Compound & Space group & Method & Bulk elastic modulus [GPa] \\
\hline
YCuAl & P-62m & DFT (r2SCAN) & 88 \\
Zr3N2S & P63/mmc & DFT (r2SCAN) & 211 \\
Ba2Ag5Ga3 & P-4m2 & DFT (r2SCAN) & 54 \\
LaRuGa5 & P4/mmm & PET-OMAD-S (machine-learned potential) & 88 \\
BaIr2Si9 & C2/c & DFT (r2SCAN) & 131 \\
InSCl & Pmmn & r2SCAN+rVV10 & 31 \\
Mn3VRh4 & Im-3m & DFT-PBEsol & 211 \\
SnCd2Te3 & Ama2 & PET-OMat-S (machine-learned potential) & 43 \\
Sc3Cu4Ge2 & P-62m & DFT (r2SCAN) & 114 \\
Cu2HgSnSSe3 & Aem2 & PET-OMat-S (machine-learned potential) & 52 \\
MoSn15Ge31Si16N & P1 & DFT (r2SCAN) & 68 \\
Cu2MnSiSe4 & I-42m & DFT (r2SCAN) & 68 \\
MnFe5Co6 & Immm & DFT (r2SCAN) & 200 \\
strontium monoaluminate & P21/m & hybrid DFT (HSE06) & 156 \\
Hf2CO & I41/amd & SevenNet-l3i5 (machine-learned potential) & 262 \\
MgHg3Se3Te & Amm2 & DFT-PBEsol & 47 \\